Computed values

Crystal  Symmetry  System  Functional  Remark  Result
Co₂IrGa₃  P4/mmm  -  r²SCAN  -  total magnetic moment per atom 0.0 μ_B/atom
InGa₂P₂Sb  Cm  -  HISS  -  calculated energy band gap 1.5 eV
ZrCoBi  F-43m  hole-type charge carriers  r2SCAN with spin–orbit coupling  The undoped crystal's own electrons and holes change the coefficient by 10 μV/K or more up to 10¹⁹ per cm³ at 900 K, and the second set's often at heavier doping and lower temperature too. Those values hang on the gap, and on giving electrons and holes the same relaxation time. HSE06 gives these bands a gap of 1.24 eV  thermoelectric power (TEP) at 300 K with doping of 1e+18 per cubic centimetre 674 μV K⁻¹; thermoelectric power (TEP) at 300 K with doping of 1e+19 per cubic centimetre 476 μV K⁻¹; thermoelectric power (TEP) at 300 K with doping of 1e+20 per cubic centimetre 285 μV K⁻¹; thermoelectric power (TEP) at 300 K with doping of 1e+21 per cubic centimetre 135 μV K⁻¹
RhPt8  I4/mmm  -  r²SCAN  -  perceptual lightness L* 89; CIELAB a* -1; yellowness (b*) 4; CIELAB chroma 4
Ti₄C₃S  P6₃/mmc  nitrogen atom occupying a carbon lattice site (site 2 of 2), 5.56% N doping  HSE  -  average DOS within approximately ±0.4 eV of the Fermi level 0.243 states/eV per atom
Cu₂MgSiSeS₃  Cm  -  r²SCAN  signs depend on the cell's orientation  d31 2.7 pC/N; d32 -4.1 pC/N; d33 2.2 pC/N; d35 -0.6 pC/N
CeYP₂  R-3m  -  r²SCAN  -  Ce magnetic moment 0.83 Bohr magnetons
SrNiSn2  Pnma  -  r²SCAN  -  DOS at EF 0.41 per eV per atom
copper selenophosphate (Cu₃PSe₄)  I-42m  interstitial selenium, at the chemical potential limit most favorable to the defect  r2SCAN with HSE06 band edges  further charges may be stable  E_form (EF at midgap) 2.52 eV
Fm-3m HfC(100) on I41/amd YSi2(103)  -  -  r2SCAN+rVV10  -  ideal work of separation (W_sep) 1.96 J/m^2; d_min (film–substrate) 1.85 angstrom; ΔΦ (HfC relative to YSi₂) -0.0535 eV
AlPd2Cu  P4/mmm  -  GGA-PBEsol  -  formation energy -0.6 eV per atom
Sc₂TiO₅  Cmc2₁  -  r²SCAN  -  centre wavenumber of the strongest Raman band 225 cm^-1; area percentage of the strongest Raman peak 25; Raman efficiency dS/dΩ of the most intense line 530 ×10⁻⁹ per cm per sr; total Raman efficiency S_tot 2100 ×10⁻⁹ per cm per sr; directionally averaged high-frequency permittivity 4.40
SrZrTeO₆  P312  -  HSE  -  electron effective mass 0.56 m_0
Sn₃GeTe₄ (11-20) surface  R3m  -  r2SCAN+rVV10  -  surface energy per unit area 0.4 J/m^2
trigonal lanthanum oxide (0001) on a rhombohedral copper aluminum oxide (01-12) substrate  -  -  r2SCAN+rVV10  -  ideal work of separation (W_sep) 1.25 J/m^2; d_min (film–substrate) 1.80 angstrom; interface dipole -0.922 eV
Zr₂PdMn₃Al₂  P3m1  biaxially strained by +0.8% in the (10-10) plane  r²SCAN  doubtful  E_strain 1.315 meV per atom; mean biaxial stress (tension positive) 1.548 GPa
CuFeCoSnGe  Pmma  -  vdW-DF2  -  total magnetic moment per atom 0.3 μ_B/atom
RuSbAs  Pmn2₁  -  r²SCAN  -  formation energy -0.3 eV per atom
Au4Zn2Sn3  C2/m  -  r²SCAN  -  Au 5d contribution to N(EF) in states per eV per Au atom 0.079; Zn 3d contribution to N(EF) in states per eV per Zn atom 0.007; Sn 5s contribution to N(EF) in states per eV per Sn atom 0.081; Sn 5p contribution to N(EF) in states per eV per Sn atom 0.50
TiVF₆  R-3  -  r2SCAN+U  -  1D u_rms(Ti) at 298 K 0.082 angstrom; 1D u_rms(V) at 298 K 0.084 angstrom; 1D u_rms(F) at 298 K 0.124 angstrom
TaMn₂Fe₆  I4₁/amd  -  r²SCAN  -  largest local moment 3.54 Bohr magnetons; saturation magnetization 1.97 T; magnitude of the spin polarisation P at the Fermi energy 54 %; magnetic energy difference ΔE = E_other − EFM (lowest-energy other order) 68 meV per magnetic atom
LuCu₂O₄  I4₁/a  -  HSE  -  calculated minimum direct band gap 1.89 eV
Ba₄Sb₂SiSe₁₁  Cmc2₁  -  r2SCAN+rVV10  -  silicon electric field gradient (Vzz) -0.77 ×10²¹ V/m²; ηQ(Si) 0.42
Hf₂SnN  R3m  -  r²SCAN  -  real relative permittivity (n² − k²) at 633 nm 0.30; imaginary permittivity ε″ at 633 nm 18
Ca₃LaAs₃  P2₁3  -  G0W0 with spin-orbit coupling  -  calculated energy band gap 1.9 eV
CaRu₂O₅  P2₁/c  -  r²SCAN  -  average volume per atom 11 Å^3/atom
VRu2Pd  P4/mmm  -  r²SCAN  -  bare Drude plasma energy 6.10 eV; minimum principal-axis bare plasma energy ħω_p,min 5.78 eV; lowest plasmon energy 9.56 eV; localised surface plasmon Q factor (−ε1/ε2) for 633 nm light 0.21; solar absorptance at zero transmittance 28 %; daylight transmittance of a 10 nm film 7 %
Zn7Ni8PdO16  R-3m  -  r2SCAN+U  -  incompressibility 201 GPa
Pt2AuAl  P4/nmm  (001) surface  r²SCAN  -  surface energy per unit area 1.1 J/m^2
K3Ac2BiSe6  C2/m  -  r2SCAN+rVV10  -  calculated energy band gap 3.1 eV
NiCuAu  C2/m  -  r²SCAN  -  DOS at EF 0.47 per eV per atom
Cs₃Cd₂MnF₉  P-3m1  -  r2SCAN+U  -  formation energy -2.8 eV per atom